First-principles data

* Cu7S3Cl4 (Cm): r2SCAN shear elastic modulus 17 GPa, Young's modulus 47 GPa
* monoclinic calcium bismuth tantalum oxide (CaBi2Ta2O9) (C2/m): r2SCAN shear elastic modulus 54.2 GPa, Young's modulus 134 GPa, lateral contraction ratio ν 0.24, ρ 8.34 g/cm³, hydrostatic bulk modulus 67.0 GPa, universal anisotropy index A^U 5.7
* orthorhombic magnesium mercury oxide (Mg3HgO4) (Pmmm): LDA (remark: doubtful: the gap is so narrow that the bands may be crossed or inverted) calculated direct band gap 1.446 eV
* rutile SnO2 (P42/mnm), +3.6% biaxial strain in the (110) plane, other dimensions held: rigid-ion Morse (force field) E_strained − E_unstrained 48.20 meV atom⁻¹, half-trace of the in-plane stress tensor (compression negative) 16.32 GPa
* orthorhombic Sc-Fe-Zn compound ScFeZn (Imma): r2SCAN shear elastic modulus 49.8 GPa, Young's modulus 127 GPa, lateral contraction ratio ν 0.28, ρ 5.86 g/cm³, hydrostatic bulk modulus 95.7 GPa, universal anisotropy index A^U 0.35
* wurtzite GaN (P63mc), Zn–vacancy complex (Zn_Ga–V_Ga): r2SCAN (remark: Zn_Ga–v_Ga(-4) may not be converged; Zn_Ga–v_Ga can rearrange into a lower defect) binding energy Eb (energy cost of separating the pair) for Zn_Ga^- + V_Ga^3- → (Zn_Ga–V_Ga)^4- -1.44 eV
* Mn2(SO4)(OH)2 (C2/c): r2SCAN+U enthalpy of formation -1.71 eV per atom
* trigonal Pt-Ni-Cu-Al compound PtNiCuAl3 (P3m1): r2SCAN a-axis lattice constant 4.187 Å, length of lattice vector c 5.155 Å, ρ 8.451 g/cm³, mean NN distance 2.518 Å, shortest Pt–X distance (X in the first shell) 2.555 Å, distance from platinum to the furthest atom in its first coordination sphere 2.600 Å
* hexagonal strontium tantalum oxide (SrTa4O11) (P6322), neutral Sr vacancy (V_Sr), strontium chemical potential at its upper limit: r2SCAN ΔM_tot 0.0 μ_B
* SrPt(SO4)2 (C2/m): r2SCAN shifted to the HSE06 gap refractive index at 589 nm nearly parallel to a* 1.65, nb(589 nm) 1.73, 589 nm refractive index for polarization 10° off the c-axis 1.76
* hexagonal Sr-Cu-Al compound SrCu2Al (P63/mmc): r2SCAN shear elastic modulus 30.3 GPa, Young's modulus 77.6 GPa, lateral contraction ratio ν 0.28, ρ 4.74 g/cm³, hydrostatic bulk modulus 56.4 GPa, universal anisotropy index A^U 2.6
* wurtzite BeSe (P63mc), conduction electrons: r2SCAN with spin–orbit coupling Seebeck coefficient at 300 K and a carrier concentration of 1e+18 cm⁻³ -483 μV/K, Seebeck coefficient at 300 K and a carrier concentration of 1e+19 cm⁻³ -296 μV/K, Seebeck coefficient at 300 K and a carrier concentration of 1e+20 cm⁻³ -180 μV/K, Seebeck coefficient at 300 K and a carrier concentration of 1e+21 cm⁻³ -85 μV/K
* (100)-oriented orthorhombic Ho-Co-In compound HoCo2In surface (Pmma), top layer half a plane of Co, then HoCoIn: r2SCAN work function Φ 3.91 eV
* β-TlReO4: r2SCAN calculated band gap Eg 3.55 eV
* Hf2ZrNi4Bi2Sb2 (I-42m), 121Sb Mössbauer spectrum: r2SCAN δIS (Sb, rel. to InSb) 2.44 mm/s, quadrupolar coupling constant at the Sb nucleus 2.87 mm/s, Sb-site Vzz -6.55 ×10²¹ V/m², asymmetry parameter η of the Sb EFG tensor 0.02
* Ti7MnGe4 (C2/m), -0.8% biaxial strain in the (001) plane: PBEsol volume 14.9 Å3/atom
* orthorhombic BiMg2O2(PO4) (Cmcm): r2SCAN second-order elastic constant C44 32.1 GPa, second-order elastic constant C55 54.6 GPa, second-order elastic constant C66 32.2 GPa
* Sr2MgNi3Ge4 (P-4m2): r2SCAN average Bader volume of Sr 17.6 Å3, average Bader volume of Mg 6.3 Å3, average Bader volume of Ni 16.7 Å3, average Bader volume of Ge 23.1 Å3
* hexagonal HfZrAsP (P-6m2): r2SCAN volume 19.1 Å3/atom
* monoclinic thallium silver neptunium chloride (Tl2AgNpCl8) (P2/m): r2SCAN+rVV10 net spin moment 0.00 μB/atom
* Sr2FeAl3O8 (P21), at 600 K: r2SCAN+U 3rd-order/2nd-order force ratio in percent for thermal displacements with classical statistics 22, percent 4-phonon contribution to τ⁻¹ of heat-carrying phonons 18, percentage of κ_lat carried by phonon coherences 47
* Ta2AlC MAX phase: HSE06+D3 enthalpy of formation -0.65 eV per atom
* orthorhombic magnesium vanadium nitride (Mg3VN3) (Cmcm): r2SCAN volume 11.9 Å3/atom
* MnZrTe4 (P2/m): r2SCAN+rVV10 average Bader volume of Mn 12.7 Å3, average Bader volume of Zr 14.8 Å3, average Bader volume of Te 36.6 Å3